First-principles data

Calculations on Hf3Pt on amorphous HfO2 with r2SCAN (remark: a learned potential made the glass) yield a work function of the separated electrode of 3.513 eV and an ideal work of separation with unrelaxed surfaces of 3.598 J/m2.
With r2SCAN, we obtain for a-ZrO2 with a crystalline MoTiN2 metal gate (remark: a learned potential made the glass) a work function of the separated electrode of 3.120 eV and an ideal work of separation with unrelaxed surfaces of 2.136 J/m2.
With r2SCAN, we obtain for a-Al2O3 with a GaPt metal gate (remark: a learned potential made the glass) a work function of the separated electrode of 4.49 eV and an ideal work of separation with unrelaxed surfaces of 1.11 J/m2.